## Ta3V3Ir2 in R32
r2SCAN meta-GGA results
main component Vzz of the EFG tensor at Ta: 16.7 ×10²¹ V/m²
EFG asymmetry parameter η at the Ta site: 0.01
magnitude of CQ(Ta): 1280 MHz
Ta NQR frequency ν_NQR (highest line): 274 MHz
main component Vzz of the EFG tensor at V: -0.81 ×10²¹ V/m²
EFG asymmetry parameter η at the V site: 0.10